Calculated properties

Formula  Space group  Case  Theory  Remark  Result
Ru₂HfSi  Fm-3m  (1 1 0) facet, Ru₂HfSi-terminated, with Ru₂HfSi beneath, from the bulk band edges  r2SCAN  -  surface electron affinity 3.44 eV
YRh₁₂B₆  R-3m  -  r2SCAN  -  volume-normalised absorption cross-section of a small spherical particle in water over 400–700 nm 14 μm²/μm³; volume-normalised absorption cross-section of a small spherical particle in water over 700–1350 nm 4.1 μm²/μm³
InGaAs₂ channel with an Al₀.₅P₀.₅O₁.₄₅N₀.₃₆ dielectric  -  -  r2SCAN  a learned potential made the glass; this method failed its lab check  dielectric film density 2.323 g/cm3; optical dielectric constant of the insulator 2.396
Rb₃Tl₂PaSe₆  C2/m  -  r²SCAN+rVV10  -  V_zz at the Tl nucleus -2.91 ×10²¹ V/m²; (V_xx − V_yy)/V_zz at the Tl site 0.12